Computed values

Mn4AgSe8 (No. 216); r2SCAN; magnetisation: 0.52 T; spin polarisation at Fermi level: 100 %
Pt3Pd6Fe (No. 11); r2SCAN; magnetisation: 0.49 T; spin polarisation at Fermi level: -36 %
V4(P4O13)(PO4)(P2O7) (P-1); r2SCAN+U; magnetisation: 0.19 T
CoW3P6O24 (No. 146); r2SCAN+U; magnetisation: 0.025 T